DFT results

Crystal; Symmetry; Functional; Volume per atom [Å³/atom]
rubidium sodium rhenium oxide (Rb₂Na₃ReO₆); C2/m; r2SCAN; 14.7
Ga₄NP₂Sb; Pm; PET-MAD-S 1.6 (machine-learned potential); 19.7
TiW₂Si₂C₅; R3m; r²SCAN+rVV10; 11.8
intermetallic Sc₃Mg₃Pd₂Au; P6̄2m; r2SCAN; 19.5